Calculated properties

Compound, Symmetry, Functional, Conduction-band effective mass [mₑ]
lanthanum gallium selenide LaGaSe₂, Pm, HSE06, 0.40